Crystal & Space group & Functional & Remark & Result \\
\hline
YSc2Te & Cmcm & r²SCAN+rVV10 & the magnetic order is undecided & maximum atomic magnetic moment μ_max 0.20 μ_B; net magnetization 0.11 T; magnitude of the spin polarization at the Fermi level 6 % \\
Rh2PtNiO6 & R3 & r²SCAN+U & the magnetic order is undecided & maximum atomic magnetic moment μ_max 1.66 μ_B; net magnetization 0.00 T; energy of the lowest non-ferromagnetic order relative to the ferromagnetic state 0.0 meV per magnetic atom \\
SnRuMn & Pnma & r²SCAN & - & maximum atomic magnetic moment μ_max 3.88 μ_B; net magnetization 0.00 T; magnitude of the spin polarization at the Fermi level 0.00 %; energy of the lowest non-ferromagnetic order relative to the ferromagnetic state -80 meV per magnetic atom \\
L21 VCo2Si & - & r²SCAN & - & maximum atomic magnetic moment μ_max 1.20 μ_B; net magnetization 0.784 T; magnitude of the spin polarization at the Fermi level 100 %; energy of the lowest non-ferromagnetic order relative to the ferromagnetic state 99 meV per magnetic atom \\
GaCoFe3 & R-3m & r²SCAN+rVV10 & - & maximum atomic magnetic moment μ_max 2.87 μ_B; net magnetization 1.84 T; magnitude of the spin polarization at the Fermi level 48 %; energy of the lowest non-ferromagnetic order relative to the ferromagnetic state 89 meV per magnetic atom \\
NiLa2SrTe5 & Pnma & r²SCAN & - & maximum atomic magnetic moment μ_max 1.04 μ_B; net magnetization 0.00 T; energy of the lowest non-ferromagnetic order relative to the ferromagnetic state -46 meV per magnetic atom \\
Bi3MnLiNa & P4/nmm & r²SCAN+rVV10 & - & maximum atomic magnetic moment μ_max 4.23 μ_B; net magnetization 0.00 T; magnitude of the spin polarization at the Fermi level 0.00 %; energy of the lowest non-ferromagnetic order relative to the ferromagnetic state -111 meV per magnetic atom \\
Ru2Ca7O12 & R32 & HSE & - & maximum atomic magnetic moment μ_max 1.55 μ_B; net magnetization 0.00 T; energy of the lowest non-ferromagnetic order relative to the ferromagnetic state -12 meV per magnetic atom \\
Nb6Mn3O11 & P-3m1 & r²SCAN+U & the magnetic order is undecided & maximum atomic magnetic moment μ_max 4.21 μ_B; net magnetization 0.00 T; energy of the lowest non-ferromagnetic order relative to the ferromagnetic state -29 meV per magnetic atom \\
TcNiBi2O6 & R3 & r²SCAN+rVV10 & - & maximum atomic magnetic moment μ_max 1.59 μ_B; net magnetization 0.09 T; energy of the lowest non-ferromagnetic order relative to the ferromagnetic state -69 meV per magnetic atom \\
Mn2PdGa8 & P4/mmm & r²SCAN & - & maximum atomic magnetic moment μ_max 2.48 μ_B; net magnetization 0.02 T; magnitude of the spin polarization at the Fermi level 11 %; energy of the lowest non-ferromagnetic order relative to the ferromagnetic state -182 meV per magnetic atom \\
ScV2O6 & Cm & r²SCAN+U & the magnetic order is undecided & maximum atomic magnetic moment μ_max 0.69 μ_B; net magnetization 0.10 T; energy of the lowest non-ferromagnetic order relative to the ferromagnetic state 0.0 meV per magnetic atom \\
Co7Ge & Im-3m & r²SCAN & - & maximum atomic magnetic moment μ_max 2.11 μ_B; net magnetization 1.66 T; magnitude of the spin polarization at the Fermi level 58 %; energy of the lowest non-ferromagnetic order relative to the ferromagnetic state 123 meV per magnetic atom \\
K3Mg3Co5Ir4O24 & P312 & r²SCAN+rVV10 & the magnetic order is undecided & maximum atomic magnetic moment μ_max 1.03 μ_B; net magnetization 0.25 T; energy of the lowest non-ferromagnetic order relative to the ferromagnetic state 0.0 meV per magnetic atom \\
NbRuSr2O6 & I4122 & r²SCAN & the magnetic order is undecided & maximum atomic magnetic moment μ_max 0.61 μ_B; net magnetization 0.09 T; magnitude of the spin polarization at the Fermi level 100 %; energy of the lowest non-ferromagnetic order relative to the ferromagnetic state 2.2 meV per magnetic atom \\
MnGeO4 & Pmmm & r²SCAN & - & maximum atomic magnetic moment μ_max 2.43 μ_B; net magnetization 0.00 T; energy of the lowest non-ferromagnetic order relative to the ferromagnetic state -28 meV per magnetic atom \\
Ir4Mn & I4/m & r²SCAN & - & maximum atomic magnetic moment μ_max 3.54 μ_B; net magnetization 0.00 T; magnitude of the spin polarization at the Fermi level 0.00 %; energy of the lowest non-ferromagnetic order relative to the ferromagnetic state -109 meV per magnetic atom \\
ZnGdSbO & P4/nmm & r²SCAN & - & maximum atomic magnetic moment μ_max 6.86 μ_B; net magnetization 0.00 T; energy of the lowest non-ferromagnetic order relative to the ferromagnetic state -6 meV per magnetic atom \\
Ce4SrNa4Rb7F24 & Cmm2 & r²SCAN+U & the magnetic order is undecided & maximum atomic magnetic moment μ_max 0.98 μ_B; net magnetization 0.08 T; energy of the lowest non-ferromagnetic order relative to the ferromagnetic state -1 meV per magnetic atom \\
AlCr2Ta & Fm-3m & r²SCAN & - & maximum atomic magnetic moment μ_max 2.22 μ_B; net magnetization 0.80 T; magnitude of the spin polarization at the Fermi level 92 %; energy of the lowest non-ferromagnetic order relative to the ferromagnetic state 145.7 meV per magnetic atom \\
V3AuO6 & Cmc21 & r²SCAN+U & the magnetic order is undecided & maximum atomic magnetic moment μ_max 1.05 μ_B; net magnetization 0.33 T; magnitude of the spin polarization at the Fermi level 67 %; energy of the lowest non-ferromagnetic order relative to the ferromagnetic state 0.0 meV per magnetic atom \\
CrNb4Si3 & I4/mcm & r²SCAN & - & maximum atomic magnetic moment μ_max 2.49 μ_B; net magnetization 0.00 T; magnitude of the spin polarization at the Fermi level 0.00 %; energy of the lowest non-ferromagnetic order relative to the ferromagnetic state -288 meV per magnetic atom \\
Pd3Ni2 & P4/nmm & r²SCAN & - & maximum atomic magnetic moment μ_max 0.91 μ_B; net magnetization 0.43 T; magnitude of the spin polarization at the Fermi level 66 %; energy of the lowest non-ferromagnetic order relative to the ferromagnetic state 7 meV per magnetic atom \\
Li5MgVNiAs4 & I222 & r²SCAN+rVV10 & - & maximum atomic magnetic moment μ_max 0.54 μ_B; net magnetization 0.00 T \\
SiB6 & R-3m & r²SCAN & - & maximum atomic magnetic moment μ_max 0.09 μ_B; net magnetization 0.10 T; magnitude of the spin polarization at the Fermi level 18 % \\
Zn4FeScO7 & P63/mmc & r²SCAN+U & - & maximum atomic magnetic moment μ_max 3.77 μ_B; net magnetization 0.00 T; energy of the lowest non-ferromagnetic order relative to the ferromagnetic state -228 meV per magnetic atom \\
V2Ca3O7 & Cmc21 & r²SCAN+U & - & maximum atomic magnetic moment μ_max 0.76 μ_B; net magnetization 0.00 T; energy of the lowest non-ferromagnetic order relative to the ferromagnetic state -15 meV per magnetic atom \\
MoVCaSrO6 & C2/c & r²SCAN & - & maximum atomic magnetic moment μ_max 1.22 μ_B; net magnetization 0.00 T; energy of the lowest non-ferromagnetic order relative to the ferromagnetic state -151 meV per magnetic atom \\
EuBaF4 & I41/amd & r²SCAN & the magnetic order is undecided & maximum atomic magnetic moment μ_max 6.79 μ_B; net magnetization 0.76 T; energy of the lowest non-ferromagnetic order relative to the ferromagnetic state 0.0 meV per magnetic atom \\
Ir3Fe5 & Cmmm & r²SCAN & - & maximum atomic magnetic moment μ_max 3.28 μ_B; net magnetization 2.04 T; magnitude of the spin polarization at the Fermi level 37 %; energy of the lowest non-ferromagnetic order relative to the ferromagnetic state 115 meV per magnetic atom \\
Al2Co3Mn & P4/mmm & r²SCAN & - & maximum atomic magnetic moment μ_max 3.17 μ_B; net magnetization 0.00 T; magnitude of the spin polarization at the Fermi level 0.00 %; energy of the lowest non-ferromagnetic order relative to the ferromagnetic state -5 meV per magnetic atom \\
Ba3PdV4P8O32 & C2/m & r²SCAN+U & - & maximum atomic magnetic moment μ_max 1.41 μ_B; net magnetization 0.00 T; energy of the lowest non-ferromagnetic order relative to the ferromagnetic state -12 meV per magnetic atom \\